Simulation summary

ordered CaHf₀.₅Zr₀.₅N₂ [No. 10], at a temperature of 600 K by DFT-r2SCAN → median phonon mean free path for heat conduction 4.8 nm, median speed of heat-carrying phonons 3.7 km/s, median relaxation time of heat-carrying phonons 1.6 ps
HoSI [No. 59], at a temperature of 600 K by r²SCAN+rVV10 → median phonon mean free path for heat conduction 4.6 nm, median speed of heat-carrying phonons 1.6 km/s, median relaxation time of heat-carrying phonons 3.3 ps
MgAsS₃ [No. 12], at a temperature of 300 K by r²SCAN+rVV10 → median phonon mean free path for heat conduction 64 nm, median speed of heat-carrying phonons 2.9 km/s, median relaxation time of heat-carrying phonons 18 ps
Ba₅V₃O₁₂Cl [No. 176], at a temperature of 300 K by DFT-r2SCAN → median phonon mean free path for heat conduction 21 nm, median speed of heat-carrying phonons 2.3 km/s, median relaxation time of heat-carrying phonons 7.7 ps
ZnGaAlO₄ [No. 74], at a temperature of 600 K by DFT-r2SCAN → median phonon mean free path for heat conduction 51 nm, median speed of heat-carrying phonons 4.1 km/s, median relaxation time of heat-carrying phonons 11 ps
BaNd2CuO5 [P4/mbm], at 600 K by DFT-r2SCAN → median phonon mean free path for heat conduction 6.8 nm, median speed of heat-carrying phonons 2.6 km/s, median relaxation time of heat-carrying phonons 2.8 ps
BiNiTaO₆ [No. 102], at a temperature of 300 K by r²SCAN+U → median phonon mean free path for heat conduction 39 nm, median speed of heat-carrying phonons 2.7 km/s, median relaxation time of heat-carrying phonons 12 ps
Cu₂MgSnTe₄ [No. 82], at a temperature of 300 K by r²SCAN+rVV10 → median phonon mean free path for heat conduction 140 nm, median speed of heat-carrying phonons 1.8 km/s, median relaxation time of heat-carrying phonons 76 ps
Ba5Ir2O9 [P321], at 300 K by DFT-r2SCAN → median phonon mean free path for heat conduction 22 nm, median speed of heat-carrying phonons 2.0 km/s, median relaxation time of heat-carrying phonons 11 ps
Sr2NiN2 [I4/mmm], at 300 K by DFT-r2SCAN → median phonon mean free path for heat conduction 28 nm, median speed of heat-carrying phonons 2.4 km/s, median relaxation time of heat-carrying phonons 11 ps
YAsS₄ [No. 2], at a temperature of 600 K by r²SCAN+rVV10 → median phonon mean free path for heat conduction 14 nm, median speed of heat-carrying phonons 2.0 km/s, median relaxation time of heat-carrying phonons 6.7 ps
SrPdF₄ [No. 140], at a temperature of 300 K by DFT-r2SCAN → median phonon mean free path for heat conduction 38 nm, median speed of heat-carrying phonons 2.3 km/s, median relaxation time of heat-carrying phonons 15 ps
FrAuSiS₃ [No. 12], at a temperature of 600 K by r²SCAN+rVV10 → median phonon mean free path for heat conduction 3.9 nm, median speed of heat-carrying phonons 1.2 km/s, median relaxation time of heat-carrying phonons 3.7 ps
In2Si2O7 [Fd-3m], at 300 K by DFT-r2SCAN → median phonon mean free path for heat conduction 6.4 nm, median speed of heat-carrying phonons 3.4 km/s, median relaxation time of heat-carrying phonons 1.9 ps
ferroelectric LiTaO₃ [No. 161], at a temperature of 600 K by DFT-r2SCAN → median phonon mean free path for heat conduction 7.9 nm, median speed of heat-carrying phonons 3.1 km/s, median relaxation time of heat-carrying phonons 2.5 ps
Sr₄SbNTe [No. 63], at a temperature of 600 K by r²SCAN+rVV10 → median phonon mean free path for heat conduction 11 nm, median speed of heat-carrying phonons 2.1 km/s, median relaxation time of heat-carrying phonons 4.9 ps